{"compound": "SiSe2", "space_group": "I4/mcm", "system": "Al on Si's site", "method": "r2SCAN+rVV10 with HSE06 band edges", "trap level Et − Ev (−1/0) [eV]": 0.74, "trap depth Ec − Et (−1/0) [eV]": 1.76}
{"compound": "chalcopyrite CuGaTe2", "space_group": "I-42d", "system": "V_Te defect", "method": "DD-RSH-CAM", "remark": "further charges may be stable", "trap level Et − Ev (−2/0) [eV]": 0.96, "trap depth Ec − Et (−2/0) [eV]": 0.78}
{"compound": "Mg3ZnO4", "space_group": "P-43m", "system": "Li on Mg's site", "method": "HSE", "remark": "further charges may be stable", "trap level Et − Ev (0/+1) [eV]": 0.71, "trap depth Ec − Et (0/+1) [eV]": 3.74, "trap level Et − Ev (−1/0) [eV]": 1.13, "trap depth Ec − Et (−1/0) [eV]": 3.32}
{"compound": "cubic Hf3N4", "space_group": "I-43d", "system": "V on Hf's site", "method": "r2SCAN with HSE06 band edges", "trap level Et − Ev (0/+1) [eV]": 0.56, "trap depth Ec − Et (0/+1) [eV]": 1.39, "trap level Et − Ev (−1/0) [eV]": 1.19, "trap depth Ec − Et (−1/0) [eV]": 0.75, "trap level Et − Ev (−2/−1) [eV]": 1.81}
{"compound": "Mg2P2Se6", "space_group": "R-3", "system": "Cl_Se defect", "method": "HSE", "trap level Et − Ev (0/+1) [eV]": 1.18, "trap depth Ec − Et (0/+1) [eV]": 1.82, "trap level Et − Ev (−1/0) [eV]": 1.28, "trap depth Ec − Et (−1/0) [eV]": 1.72}
{"compound": "Ba3In2O6", "space_group": "I4/mmm", "system": "Ba_In defect", "method": "HSE", "trap level Et − Ev (−1/+1) [eV]": 0.82, "trap depth Ec − Et (−1/+1) [eV]": 1.27}
{"compound": "Ga4SiO8", "space_group": "C2/m", "system": "Mg_Ga defect, Wyckoff position 4i (0.24, 0, 0.64)", "method": "r2SCAN with HSE06 band edges", "remark": "further charges may be stable", "trap level Et − Ev (−1/0) [eV]": 1.31, "trap depth Ec − Et (−1/0) [eV]": 3.29}
{"compound": "bixbyite In2O3", "system": "(Zn_In–V_In) defect complex", "method": "HSE", "remark": "the host may rearrange around Zn_In–v_In(0)", "trap level Et − Ev (−1/0) [eV]": 1.68, "trap depth Ec − Et (−1/0) [eV]": 0.93}
{"compound": "Sr3WO6", "space_group": "R-3", "system": "Cl_O defect, 18f site, fractional coordinates 0.03, 0.18, 0.41", "method": "HSE", "remark": "further charges may be stable", "trap level Et − Ev (0/+1) [eV]": 4.03, "trap depth Ec − Et (0/+1) [eV]": 0.71}
{"compound": "Bi2Mg4O9", "space_group": "P-3c1", "system": "V_Mg defect, Wyckoff 4d, x = 1/3, y = 2/3, z = 0.31", "method": "HSE", "trap level Et − Ev (+2/+3) [eV]": 0.80, "trap depth Ec − Et (+2/+3) [eV]": 2.05, "trap level Et − Ev (+1/+2) [eV]": 0.84, "trap depth Ec − Et (+1/+2) [eV]": 2.01, "trap level Et − Ev (0/+1) [eV]": 1.47, "trap depth Ec − Et (0/+1) [eV]": 1.38}
{"compound": "ZnAlAsSe", "space_group": "R3m", "system": "C_As defect", "method": "HSE", "trap level Et − Ev (−1/0) [eV]": 0.08, "trap depth Ec − Et (−1/0) [eV]": 2.34}
{"compound": "chalcopyrite CuGaS2", "system": "Mg_Cu defect", "method": "r2SCAN with HSE06 band edges", "remark": "further charges may be stable", "trap level Et − Ev (0/+1) [eV]": 2.12, "trap depth Ec − Et (0/+1) [eV]": 0.03}
{"compound": "YAgSe2", "space_group": "P212121", "system": "Zr_Y defect", "method": "r2SCAN with HSE06 band edges", "trap level Et − Ev (0/+1) [eV]": 1.37, "trap depth Ec − Et (0/+1) [eV]": 0.69}
{"compound": "amorphous Nb28.57O71.43 (at.%)", "system": "F_O defect, averaged over sites", "method": "r²SCAN", "remark": "the same calculation in HSE06 failed its lab check; a learned potential made the glass", "trap level Et − Ev (0/+1) [eV]": 3.10, "trap level Et − Ev (−1/0) [eV]": 3.15, "trap level Et − Ev (−1/+1) [eV]": 3.14}
{"compound": "Rb2S2", "space_group": "P-62m", "system": "As_S defect, 4h site at (1/3, 2/3, 0.18)", "method": "r2SCAN+rVV10 with HSE06 band edges", "trap level Et − Ev (0/+1) [eV]": 0.67, "trap depth Ec − Et (0/+1) [eV]": 2.01, "trap level Et − Ev (−1/0) [eV]": 2.05, "trap depth Ec − Et (−1/0) [eV]": 0.62}
{"compound": "tetragonal Al2S3", "system": "S_Al defect, Wyck. 16h, x/a = 0, y/b = 0.02, z/c = 0.67", "method": "HSE", "trap level Et − Ev (0/+1) [eV]": 0.88, "trap depth Ec − Et (0/+1) [eV]": 1.71, "trap level Et − Ev (−1/0) [eV]": 1.20, "trap depth Ec − Et (−1/0) [eV]": 1.38}
{"compound": "amorphous Y40O60 (at.%)", "system": "Si_O defect, averaged over sites", "method": "r²SCAN", "remark": "the same calculation in HSE06 failed its lab check; a learned potential made the glass", "trap level Et − Ev (+1/+2) [eV]": 2.86, "trap level Et − Ev (0/+1) [eV]": 2.55, "trap level Et − Ev (−1/0) [eV]": 3.37, "trap level Et − Ev (−2/−1) [eV]": 3.26, "trap level Et − Ev (0/+2) [eV]": 2.70, "trap level Et − Ev (−2/0) [eV]": 3.31}
{"compound": "Ca2Ge3O8", "space_group": "C2/m", "system": "V_Ge defect, Wyck. 4h, x/a = 0, y/b = 0.26, z/c = 0.5", "method": "r2SCAN with HSE06 band edges", "trap level Et − Ev (+1/+2) [eV]": 0.53, "trap depth Ec − Et (+1/+2) [eV]": 4.53, "trap level Et − Ev (0/+1) [eV]": 1.52, "trap depth Ec − Et (0/+1) [eV]": 3.54, "trap level Et − Ev (−1/0) [eV]": 1.88, "trap depth Ec − Et (−1/0) [eV]": 3.18}
{"compound": "MgSn2O5", "space_group": "Cmcm", "system": "Li_Mg defect", "method": "HSE", "remark": "further charges may be stable", "trap level Et − Ev (−1/+1) [eV]": 1.39, "trap depth Ec − Et (−1/+1) [eV]": 2.22}
{"compound": "GeSiS4", "space_group": "I-4", "system": "S_Si defect", "method": "HSE", "trap level Et − Ev (−2/−1) [eV]": 2.39, "trap depth Ec − Et (−2/−1) [eV]": 1.19}
{"compound": "Sr3AlP3", "space_group": "Cmce", "system": "Si_Al defect", "method": "DD-RSH-CAM", "remark": "further charges may be stable", "trap level Et − Ev (0/+1) [eV]": 1.97, "trap depth Ec − Et (0/+1) [eV]": 0.03}
{"compound": "CsCdAsSe3", "space_group": "P21/c", "system": "V_Cd defect", "method": "r2SCAN+rVV10 with HSE06 band edges", "trap level Et − Ev (0/+2) [eV]": 0.46, "trap depth Ec − Et (0/+2) [eV]": 2.37, "trap level Et − Ev (−2/0) [eV]": 1.35, "trap depth Ec − Et (−2/0) [eV]": 1.48}
{"compound": "ScInO3", "space_group": "R-3", "system": "V_O defect", "method": "r2SCAN with HSE06 band edges", "remark": "further charges may be stable", "trap level Et − Ev (+1/+2) [eV]": 2.72, "trap depth Ec − Et (+1/+2) [eV]": 2.15, "trap level Et − Ev (0/+1) [eV]": 2.82, "trap depth Ec − Et (0/+1) [eV]": 2.06}
{"compound": "Cd3BeTe4", "space_group": "P-43m", "system": "Be vacancy", "method": "r2SCAN+rVV10 with HSE06 band edges", "remark": "further charges may be stable", "trap level Et − Ev (−2/−1) [eV]": 0.60, "trap depth Ec − Et (−2/−1) [eV]": 1.50}